Ba4SrCa8 (No. 166) | r2SCAN | mean Bader effective charge QB of Ba: 0.53 e | mean Bader effective charge QB of Sr: 0.88 e | mean Bader effective charge QB of Ca: -0.36 e